Q: What does HSE06 give for Ge on P's site in In4AsP3 (P-43m)?
A: The ZPL position for electron capture by a center of charge 0 is 0.93 eV, the d$_{FC}$ (electron capture, initial charge state 0) is 0.25 eV, the mean phonon energy ħω for electron capture at q = 0 is 22 meV, the lower-bound estimate of the Huang–Rhys parameter S for electron trapping in charge state 0 is 11.5, the classical electron capture barrier for charge state 0 is 0.46 eV and the emission peak energy for radiative electron capture in charge state 0 is 0.68 eV.